Calculated properties

When LaNb3O9 (space group C2/m) is calculated with r2SCAN + SOC, the valence spin splitting is 0.00 meV, the valence spin splitting coefficient α is 0.00 eV Å, the conduction spin splitting is 0.00 meV and the conduction spin splitting coefficient α is 0.00 eV Å.

When AlS6Sr2U (space group P2_1/c) is calculated with r2SCAN shifted to the HSE06 gap, the refractive index at long wavelengths is 2.47, the electronic permittivity is 6.08, the refractive index at 589 nm is 2.64, the birefringence at long wavelengths is 0.014, the birefringence at 589 nm is 0.018 and the onset of direct absorption at 1 per μm is 2.90 eV.

We ran r2SCAN meta-GGA on AlHf5Sn2 (space group I4/mcm) and found that its shear modulus is 57.7 GPa, its Young's modulus is 150 GPa, its Poisson ratio is 0.30, its density is 11.4 g/cm³, its hydrostatic bulk modulus is 122 GPa and its universal anisotropy index is 0.62.

When CdSSeTeZn2 (space group Cm) is calculated with PET-OMat-S (machine-learned potential), the formation energy is -0.58 eV per atom.